DFT results

MgGa2SSe3 (space group P1); HSE06; density: 4.133 g/cm³; nearest-neighbor distance averaged over all atoms: 2.370 Å; unit cell dimension a: 5.681 Å; lattice parameter b: 5.738 Å; cell length c: 6.659 Å; ⟨dNN⟩ (Mg site, 4-fold coordination): 2.553 Å
Ni3Sn4 (100) (space group C2/m), Sn-terminated, with Ni beneath; r2SCAN; mean E_surf: 1.13 J m⁻²; half the trace of the mean surface stress tensor (tensile positive): 0.3 N/m
Mo4Al3 (space group I4/mmm); rSCAN; average volume per atom: 15.3 Å³ per atom
BaMg2In2 (space group P4/mmm); r2SCAN; minimum Mg–In interatomic distance: 2.98 Å; minimum Ba–In interatomic distance: 3.73 Å
RbK2UCl6 (space group R3); r²SCAN+U; μ_U: 2.73 μ_B
AgCu2VSe4 (space group P-42m); PBEsol; ΘD (elastic): 209.8 K
indium sulphide (space group Fddd); r2SCAN; Pugh's ductility index (B/G): 1.68; speed of longitudinal sound waves: 4.43 km s⁻¹; transverse sound velocity: 2.55 km s⁻¹; average speed of sound: 2.84 km s⁻¹; characteristic Debye temperature Θ: 297 K; κL,min: 0.65 W/mK
Si2(CN2)N2 (space group Aea2), B replacing Si; r²SCAN with HSE06 band edges (remark: further charges may be stable); (0/-) acceptor level above the valence band: 1.77 eV; (0/-) acceptor level below the conduction band: 4.00 eV
AuInS (space group P21/c), vacant S site; r²SCAN with HSE06 band edges (remark: further charges may be stable); (2+/0) transition level above the valence band: 0.69 eV; (2+/0) transition level below the conduction band: 0.70 eV
Sr2MgIn3Sn4 (space group P-4m2); r2SCAN; principal EFG component Vzz at the Sr site: -0.38 ×10²¹ V/m²; asymmetry parameter of the electric field gradient at Sr: 0.39; unsigned quadrupole coupling constant (QCC) of Sr: 2.80 MHz; highest-frequency Sr NQR line: 0.461 MHz; principal EFG component Vzz at the Mg site: -0.17 ×10²¹ V/m²; asymmetry parameter of the electric field gradient at Mg: 0.00
Sr2ZnSbP (space group P21/m), conduction electrons; HSE06+SOC; maximum S²σ/τ at 300 K: 13 ×10¹⁰ W/(m K² s); maximum S²σ/τ at 600 K: 28 ×10¹⁰ W/(m K² s); maximum S²σ/τ at 900 K: 40 ×10¹⁰ W/(m K² s)
CdAl4As4S (space group R3m); r2SCAN; vibrational Helmholtz energy A_vib at 50 K: 42 meV/atom; vibrational Helmholtz energy A_vib at 100 K: 39 meV/atom; vibrational Helmholtz energy A_vib at 200 K: 23 meV/atom; vibrational Helmholtz energy A_vib at 298 K: -2 meV/atom; vibrational Helmholtz energy A_vib at 600 K: -119 meV/atom; vibrational Helmholtz energy A_vib at 1000 K: -333 meV/atom